We ran r²SCAN on SrGaGeH (P3m1) (at 600 K) and found that its κ-weighted median phonon speed is 2.3 km s⁻¹.